When IrS2 (P4_2/mnm, no. 136) is calculated with DFT (r2SCAN), the unit cell volume is 106.0 Å³ and the number of atoms in the cell is 6.
When WO3 (Pm-3m, no. 221) is calculated with BLYP, the unit cell volume is 57.31 Å³ and the number of atoms in the cell is 4.
We ran AM05 on CuZnGe (F-43m) and found that its unit cell volume is 185.2 Å³ and its number of atoms in the cell is 12.
When ZrHf4N5 (I4/m, no. 87) is calculated with DFT (r2SCAN), the unit cell volume is 233.6 Å³ and the number of atoms in the cell is 20.
We ran r²SCAN+rVV10 on MgInGaTe4 (I-4) and found that its unit cell volume (Z = 2) is 466.1 Å³.
When La4Se3S (Cmmm, no. 65) is calculated with r²SCAN+rVV10, the unit cell volume (16 atoms) is 438.6 Å³ and the volume per atom is 27.41 Å³.
We ran DFT-PBEsol on InVTi2 (P4/mmm, no. 123) and found that its unit cell volume (4 atoms) is 66.32 Å³.
When Sn3Sc2I8Br4 (C2/m, no. 12) is calculated with r²SCAN+rVV10, the unit cell volume is 1272 Å³ and the number of atoms in the cell is 34.
We ran DFT (r2SCAN) on Cs2CI (I-42d) and found that its unit cell volume is 1361 Å³, its number of formula units Z is 8 and its volume per atom is 42.53 Å³.
When theta-Al2O3 is calculated with MACE-MPA-0+D3(BJ) (machine-learned potential), the unit cell volume is 189.5 Å³ and the number of formula units Z is 4.
We ran rigid-ion Morse (force field) on Gd2S3-type Sc2O3 and found that its unit cell volume is 224.8 Å³ and its number of atoms in the cell is 20.
When NbCoCuAl (F-43m) is calculated with TPSS, the unit cell volume is 212.9 Å³, the number of formula units Z is 4 and the volume per atom is 13.31 Å³.